First-principles data

## calcium hexaborate [P21/c]
r2SCAN results
conventional cell volume (Z = 4): 694.3 Å³
volume per atom: 10.21 Å³

## Re7Sr4O28Cl [P2]
r2SCAN results
conventional cell volume: 872.4 Å³
number of atoms in the cell: 40

## Al2GeTe [I-42d]
BEEF-vdW results
conventional cell volume (16 atoms): 444.5 Å³

## PbZn2As3 [Cm]
MACE-MPA-0 (machine-learned potential) results
conventional cell volume: 308.4 Å³
number of atoms in the cell: 12

## RbAg2SbS4 [P3221]
vdW-DF3-opt2 results
conventional cell volume (24 atoms): 632.9 Å³

## Cr2MnTlO8 [C2/m]
r²SCAN+U results
conventional cell volume: 375.6 Å³
number of formula units Z: 2
volume per atom: 15.65 Å³

## ULiCl6 [R-3]
r²SCAN+rVV10 results
conventional cell volume (hexagonal axes): 608.9 Å³
number of formula units Z: 3

## Al3Ga3NAs5 [Pmm2]
GFN1-xTB (tight binding) results
conventional cell volume (12 atoms): 248.4 Å³

## Al2YLaO6 [I-42m]
PET-OMat-S (machine-learned potential) results
conventional cell volume (Z = 2): 214.8 Å³

## Co4Mn3Ge [I4/mmm]
r2SCAN results
conventional cell volume: 189.6 Å³
number of formula units Z: 2

## Sn8CuBa15Te24 [P1]
HSEsol results
conventional cell volume (Z = 1): 1897 Å³
volume per atom: 39.53 Å³

## hafnium oxide [Pbca]
r2SCAN results
conventional cell volume (24 atoms): 277.2 Å³
volume per atom: 11.55 Å³

## Ga4RuNiY2 [Amm2]
r2SCAN results
conventional cell volume (16 atoms): 284.3 Å³

## ZrMgN2 [Pnma]
PET-OMat-S (machine-learned potential) results
conventional cell volume: 215.4 Å³
number of formula units Z: 4

## NiPrO2 [P4/mmm]
PBEsol results
conventional cell volume: 47.32 Å³
number of formula units Z: 1

## Sn2BaO5 [C2/c]
r2SCAN results
conventional cell volume (32 atoms): 499.2 Å³

## ZnSb2F8 [C2/m]
HSE06+D3 results
conventional cell volume: 317.0 Å³
number of formula units Z: 2

## La3As2Se [Immm]
r²SCAN+rVV10 results
conventional cell volume (12 atoms): 347.5 Å³

## Ni2FeAlC [P4/mmm]
r2SCAN results
conventional cell volume: 52.97 Å³
number of atoms in the cell: 5

## ScInO2 [Ima2]
PBEsol results
conventional cell volume: 262.8 Å³
number of formula units Z: 4
volume per atom: 16.43 Å³

## NpCuSrO5 [P-1]
r2SCAN results
conventional cell volume: 239.2 Å³
number of formula units Z: 2

## HfTaSiGe [P21/m]
r2SCAN results
conventional cell volume (8 atoms): 132.8 Å³

## nickel subsulfide [R32]
PBEsol results
conventional cell volume (hexagonal axes, Z = 3): 192.7 Å³

## PdIn3 [Cmcm]
r2SCAN results
conventional cell volume: 347.0 Å³
number of atoms in the cell: 16